Computed values

AuSb2As2 (C2/m, monoclinic) / r2SCAN+rVV10 / worst-axis resistivity scaling figure of merit ρ_0 × λ: 43.7 ×10⁻¹⁶ Ω m²
Ag4Mg2Sr (I4/mmm, tetragonal) / r²SCAN / average Bader volume of Sr: 18.9 Å³ / average Bader volume of Mg: 7.5 Å³ / average Bader volume of Ag: 28.8 Å³
TiIr5 (Cmmm) / r²SCAN / lowest zone-center optical phonon frequency (negative if imaginary): 107.7 cm-1
glassy Hf16.67O66.67Si16.67, P on the Si site, site average / r²SCAN (remark: the same calculation in HSE06 failed its lab check; a learned potential made the glass) / E(+/0) - E_VBM: 4.25 eV / E(0/-) - E_VBM: 2.46 eV / E(+/-) - E_VBM: 3.36 eV
InScCu2O4 (P-3m1, trigonal) / r²SCAN / rms displacement of O along c at 298 K: 0.071 angstrom / square root of the mean-square displacement (MSD) of O along an axis normal to c at 298 K: 0.082 angstrom
AgZnSc2 (Fm-3m, cubic) / HSE / volume: 19.6 Å^3/atom
BaIn2P2 (P21/m), electrons / HSE06 + spin-orbit coupling / peak τ-scaled power factor σS²/τ at 300 K: 4.5 ×10¹⁰ W/(m K² s) / peak τ-scaled power factor σS²/τ at 600 K: 10 ×10¹⁰ W/(m K² s) / peak τ-scaled power factor σS²/τ at 900 K: 16 ×10¹⁰ W/(m K² s)
AlBiO3 (R-3, rhombohedral), temperature: 300 K / r2SCAN+rVV10 / frequency at which the normalised accumulated lattice thermal conductivity for 100 nm crystallites reaches 50%: 69 cm-1 / frequency at which the normalised accumulated lattice thermal conductivity for 100 nm crystallites reaches 90%: 317 cm-1